Calculated properties

HSE06 predicts that Cs$_2$HgTe$_2$ (cesium mercury telluride) [#139] has a volume of the unit cell of 583.2 Å³ and a number of atoms in the cell of 10.
HSE06 predicts that PtAlSn [F-43m] has a unit cell volume of 233.2 Å³ and a number of formula units Z of 4.
MACE-MPA-0 (machine-learned potential) predicts that TiFeO3 [R3c] has a cell volume V (hexagonal axes) of 331.0 Å³, a number of atoms in the cell of 30 and a volume per atom of 11.03 Å³.
PBEsol gives SnGe$_2$Te$_6$ [#15] a unit cell volume of 1209 Å³, a number of formula units Z of 4 and a volume per atom of 33.57 Å³.
r2SCAN predicts that tricopper nitride (Cu$_3$N) [#221] has a cell volume V of 54.32 Å³ and a number of formula units Z of 1.
LDA predicts that ZrCoAs (zirconium cobalt arsenide) [#62] has a unit-cell volume (Z = 4) of 172.6 Å³.
r2SCAN predicts that Mg$_2$ZnN$_2$ (magnesium zinc nitride) [#156] has a unit cell volume (5 atoms) of 56.65 Å³ and a volume per atom of 11.33 Å³.
PET-OMat-S (machine-learned potential) predicts that TiZrO$_4$ (titanium zirconium oxide) [#113] has a volume of the unit cell of 142.4 Å³ and a number of formula units Z of 2.
r²SCAN+rVV10 predicts that intermetallic BaIn$_3$Sn$_2$ [#12] has a volume of the conventional unit cell of 730.1 Å³ and a number of atoms in the cell of 24.
PBEsol predicts that Si$_{13}$C [#44] has a unit cell volume of 514.9 Å³, a number of atoms in the cell of 28 and a volume per atom of 18.39 Å³.
r2SCAN predicts that Rb2Cu3AlF12 [C2] has a cell volume V (72 atoms) of 1016 Å³.
PBEsol gives LuScH4F2 [I4/mmm] a conventional cell volume of 261.2 Å³, a number of atoms in the cell of 16 and a volume per atom of 16.32 Å³.